Simulation summary

At the AM05 level, BaMgAu$_2$As$_2$ (space group #164) shows a unit-cell volume (6 atoms) of 134.3 Å³ and a volume per atom of 22.38 Å³.

According to r2SCAN, LiBa$_4$Au$_2$ (space group #156) has a unit cell volume of 311.6 Å³, a number of atoms in the cell of 7 and a volume per atom of 44.52 Å³.

According to r2SCAN+rVV10, Sc$_2$Cd$_2$O (space group #227) has a cell volume V of 790.8 Å³, a number of formula units Z of 8 and a volume per atom of 19.77 Å³.

At the PET-MAD-S 1.6 (machine-learned potential) level, Mg$_3$Zn$_3$S$_2$Te$_3$Se (space group #8) shows a cell volume V (24 atoms) of 632.3 Å³ and a volume per atom of 26.35 Å³.

At the HSE06 level, KAuSeS (space group I4/m) shows a unit cell volume (Z = 8) of 867.4 Å³.

According to r2SCAN, Cd2Pb6TeSSe6 (space group I4mm) has a cell volume V of 908.3 Å³ and a number of formula units Z of 2.

At the r2SCAN level, LaPd$_4$Al$_3$ (space group #12) shows a unit-cell volume of 283.0 Å³, a number of atoms in the cell of 16 and a volume per atom of 17.69 Å³.

At the r2SCAN level, Ta7PtB8 (space group Pmmm) shows a unit cell volume of 709.8 Å³ and a number of atoms in the cell of 64.

At the PBEsol level, Co$_4$FeRu$_3$ (space group #229) shows a volume of the unit cell (Z = 2) of 191.9 Å³.

At the HSE06 level, ZnInPTe (space group R3m) shows a cell volume V (hexagonal axes, 12 atoms) of 325.8 Å³ and a volume per atom of 27.15 Å³.

According to r2SCAN-L, Mn$_3$Fe$_2$IrSi$_6$ (space group #12) has a volume of the conventional unit cell of 264.4 Å³, a number of atoms in the cell of 24 and a volume per atom of 11.02 Å³.

At the SOGGA11 level, InLaCuGa$_2$ (space group #119) shows a cell volume V of 217.3 Å³ and a number of atoms in the cell of 10.

At the PET-OMat-S (machine-learned potential) level, CaAu$_3$Zn$_3$ (space group #176) shows a unit cell volume of 264.0 Å³ and a number of formula units Z of 2.

According to rigid-ion Morse (force field), ordered Sn$_{0.75}$Ge$_{0.25}$O$_2$ (space group #71) has a unit cell volume of 271.4 Å³, a number of atoms in the cell of 24 and a volume per atom of 11.31 Å³.

At the PET-OMAD-S+D3(BJ) (machine-learned potential) level, CaMn$_2$O$_8$ (space group #164) shows a volume of the unit cell (11 atoms) of 155.0 Å³.

According to r2SCAN+rVV10, lutetium oxyiodide (LuOI) (space group #129) has a unit cell volume (Z = 2) of 135.2 Å³.